Calculated properties

[DFT-PBEsol] Lu3MgO (Pm-3m): ΔE_f = -1.2 eV/atom
[r2SCAN+rVV10 shifted to the HSE06 gap] BrClGePr2 (P3m1): ordinary index n_o at 589 nm (E ⊥ c) = 1.67, refractive index n_c at 589 nm = 3.38
[DFT-r2SCAN] AlLa2Ni4Si (P-3m1): unscreened Drude ħω_p = 4.40 eV, minimum unscreened ħω_p over polarizations = 2.91 eV, lowest plasmon energy = 12.67 eV, LSPR quality factor −ε′/ε″ (λ = 633 nm) = 0.28, solar absorptance at zero transmittance = 41 %, luminous transmittance T_lum for a 10 nm thin film = 32 %
[DFT-r2SCAN] Ag2CuF8Tl (I-4): magnetization = 0.15 T
[DFT-r2SCAN] BaPt2Si2 (C2/m): electric field gradient V_zz at Ba = -12.8 ×10²¹ V/m², EFG asymmetry (Ba) = 0.82, absolute value of eQV_zz/h at the barium nucleus = 73.2 MHz, highest pure quadrupole resonance frequency of barium = 40.5 MHz, electric field gradient V_zz at Si = 3.32 ×10²¹ V/m², EFG asymmetry (Si) = 0.24
[DFT-PBEsol] BeHgS2 (Cm), -0.75% biaxial strain in the (001) plane: minimum optical phonon frequency ω_min at the Γ point (imaginary modes negative) = 22.42 cm⁻¹
[r2SCAN + SOC] Sr2ZnAsP (Cmc21), electrons: maximum PF/τ at 300 K = 6.5 ×10¹⁰ W/(m K² s), maximum PF/τ at 600 K = 18 ×10¹⁰ W/(m K² s), maximum PF/τ at 900 K = 31 ×10¹⁰ W/(m K² s)
[DFT-r2SCAN] LaSi2 on a BP(110) substrate: interfacial energy = 0.98 J m-2
[DFT-r2SCAN] Ga3La2SiZn4 (P-4m2): ω_p = 3.83 eV, Fermi-surface rms average of v_F = 6.19 ×10⁵ m/s, bulk resistivity × electron mean free path = 22.4 ×10⁻¹⁶ Ω m², lowest plasma frequency ω_p = 3.10 eV, highest plasma frequency ω_p in any direction = 4.14 eV, ρλ product along the best axis = 19.7 ×10⁻¹⁶ Ω m²
[r2SCAN+rVV10] Br2GeY2 (R-3m): stiffness matrix element C11 = 85.8 GPa, stiffness matrix element C12 = 21.2 GPa, stiffness matrix element C13 = 11.9 GPa, stiffness matrix element C33 = 33.6 GPa, stiffness matrix element C44 = 10.1 GPa, stiffness matrix element C14 = -3.8 GPa
[DFT-r2SCAN] Sc6Se5S (C2/m): ω_p = 0.94 eV, Fermi-surface rms average of v_F = 2.44 ×10⁵ m/s, bulk resistivity × electron mean free path = 150 ×10⁻¹⁶ Ω m², lowest plasma frequency ω_p = 0.78 eV, highest plasma frequency ω_p in any direction = 1.16 eV, ρλ product along the best axis = 105 ×10⁻¹⁶ Ω m²
[DD-r2SCANH] F6Hg2OZn2 (Fd-3m), neutral Hg-on-Zn antisite defect, 44 atoms per supercell: computed largest energy gap near the Fermi level = 3.732 eV, computed E_gap (HOMO-LUMO) = 3.732 eV
[r2SCAN+U + SOC] Ni2O7Sc2 (Fd-3m), valence-band holes (remark: The undoped crystal's own electrons and holes change the coefficient by 10 μV/K or more up to 10¹⁹ per cm³ at 900 K, and the second set's often at heavier doping and lower temperature too. Those values hang on the gap, and on giving electrons and holes the same relaxation time. HSE06 gives these bands a gap of 1.99 eV): 900 K Seebeck coefficient when doped to 1e+18 carriers per cubic centimeter = 36 μV/K, 900 K Seebeck coefficient when doped to 1e+19 carriers per cubic centimeter = 569 μV/K, 900 K Seebeck coefficient when doped to 1e+20 carriers per cubic centimeter = 414 μV/K, 900 K Seebeck coefficient when doped to 1e+21 carriers per cubic centimeter = 218 μV/K
[r2SCAN+rVV10] TaS2(0001)/LaYO3(100) interface (remark: this method failed a lab check: work of separation): W_sep = 0.873 J m-2
[DFT-r2SCAN] Ca2OTe (P4/nmm): atomic volume = 23 Å³/atom
[rVV10] BiSeBr (P63mc): minimum optical phonon frequency ω_min at the Γ point (imaginary modes negative) = 20.68 cm⁻¹
[DFT-r2SCAN] wurtz-kesterite Ag2CdS4Sn: powder d_eff = 14.3 pm/V, max. d_SHG (all polarizations parallel) = 29.8 pm/V, Miller's ratio = 0.081 pm/V
[DFT-r2SCAN] GaMgRhZr (F-43m): unscreened Drude ħω_p = 3.78 eV, lowest plasmon energy = 13.92 eV, solar absorptance at zero transmittance = 44 %, luminous transmittance T_lum for a 10 nm thin film = 28 %, absorptive part ε_2 of the interband dielectric function averaged from 800 to 2500 nm = 39
[DFT-r2SCAN] RhSbSe (Pmn2_1): electric field gradient V_zz at Rh = 1.54 ×10²¹ V/m², EFG asymmetry (Rh) = 0.77, electric field gradient V_zz at Sb = 35.0 ×10²¹ V/m², EFG asymmetry (Sb) = 0.17, absolute value of eQV_zz/h at the antimony nucleus = 459 MHz, highest pure quadrupole resonance frequency of antimony = 137 MHz
[DFT-r2SCAN] La3P2Rh9 (P-3m1): net magnetic moment μ = 0.1 Bohr magnetons per atom
[DFT-r2SCAN] AsGeLa2Pd2 (P-6m2), P = 2 GPa: minimum optical phonon frequency ω_min at the Γ point (imaginary modes negative) = 43.95 cm⁻¹
[TM] tetragonal BFe2: ΔE_f = -0.3 eV/atom [observed: formation enthalpy -71.13 kJ/mol (298 K)]
[r2SCAN with HSE06 band edges] amorphous Al2O3 with a CdTi metal gate (remark: a learned potential made the glass; doubtful): φ_Bp = 4.66 eV
[DFT-HSE06] Be2Ru (P63/mmc), (10-10) surface, 7.5 Å film (remark: doubtful: it includes the strain energy of another functional's geometry): surface formation energy = 3.1 J m-2
[HSEsol] CSi10Sn5 (P3m1): density of states N(E) averaged over approximately E_F ± 0.4 eV = 0.110 states/eV per atom
[DFT-r2SCAN] O3SrTe (Pnma): electric field gradient V_zz at Sr = 4.00 ×10²¹ V/m², EFG asymmetry (Sr) = 0.52, absolute value of eQV_zz/h at the strontium nucleus = 29.5 MHz, highest pure quadrupole resonance frequency of strontium = 4.80 MHz, electric field gradient V_zz at Te = -43.4 ×10²¹ V/m², EFG asymmetry (Te) = 0.15
[DFT-HSE06] AtGdSe (Pmmn): computed direct gap E_g^dir = 2.84 eV, computed band-gap energy (incl. SOC) = 2.32 eV
[r2SCAN+rVV10] (21-31) Ba6Bi3KSrTe3 surface (R3) (remark: may be polar): surface formation energy = 0.6 J m-2
[DFT-r2SCAN] Au4InRb3 (R3m): net magnetic moment μ = 0.0 Bohr magnetons per atom
[r2SCAN + SOC] Ca2MnAs2 (Cmc21): MAE/V = 0.065 MJ/m³, magnetocrystalline energy = 0.050 meV per magnetic atom
[r2SCAN+rVV10] K2AuAsI6 (R3): electric field gradient V_zz at As = -1.96 ×10²¹ V/m², EFG asymmetry (As) = 0.00, absolute value of eQV_zz/h at the arsenic nucleus = 14.7 MHz, highest pure quadrupole resonance frequency of arsenic = 7.37 MHz
[DFT-r2SCAN] HfTiBiP (P-3m1): mean Bader charge on hafnium atoms = 1.58 e, mean Bader charge on titanium atoms = 1.38 e, mean Bader charge on bismuth atoms = -1.06 e, mean Bader charge on phosphorus atoms = -1.91 e